DFT results

Calculations on ScHf2Ni9 [R-3m] with r²SCAN yield a formation energy relative to the convex hull of 62 meV atom⁻¹, a cohesive energy per atom of 5.29 eV atom⁻¹, a N(E_F) of 0.81 per eV per atom, a bare Sommerfeld coefficient of 22.9 mJ/(mol K²), a calculated density of 10 g/cm3 and a heat of formation with spin-orbit effects included of -0.407 eV atom⁻¹.
As measured, unstrained LaNiAl (phase not stated) has a Sommerfeld coefficient of 1.899 mJ/(mol K²) (heat capacity). With PBEsol+DMFT, we obtain for LaNiAl [C2/m] (shear strain of +3.38% between the [010] and [100] directions) an electronic specific heat coefficient C_el/T of 3.384 mJ/(mol K²).
With PBEsol+DMFT, we obtain for LaRuPbSi [P21/m] (uniaxial strain ∥ [010]: -1%) an electronic specific heat coefficient C_el/T of 4.216 mJ/(mol K²).
With r²SCAN, we obtain for SrMg2SbBi [P3m1] a 298.15 K entropy of 195.65 J/(mol K).